Computed values

Q: What does r2SCAN give for AuCr4S8 [F-43m]?
A: The μ_0M_s is 0.46 T and the spin polarisation at the Fermi level is 52 %.

Q: What does r2SCAN+U+rVV10 give for VOBr2 (vanadium oxydibromide) [Immm, orthorhombic]?
A: The μ_0M_s is 0.14 T.

Task: estimate the r2SCAN+rVV10 result for ReFrCl6 [C2/c, monoclinic].
Answer: μ_0M_s 0.10 T and spin polarisation at the Fermi level 100 %

Q: What does r2SCAN give for Pt2CoMg [P4/mmm, tetragonal]?
A: The μ_0M_s is 0.50 T.

Q: What does r2SCAN+U give for Pu3CrRb2O12 [C2/m, monoclinic]?
A: The μ_0M_s is 0.31 T.

Task: estimate the r2SCAN result for Ti2Am2O7 [Cmc2_1, orthorhombic].
Answer: μ_0M_s 1.04 T

Task: estimate the r2SCAN result for Rh3Co4 [I4/mmm, tetragonal].
Answer: μ_0M_s 1.40 T and spin polarisation at the Fermi level -58 %

Q: What does r2SCAN give for CuNi3 [Imm2, orthorhombic]?
A: The μ_0M_s is 0.51 T and the spin polarisation at the Fermi level is -61 %.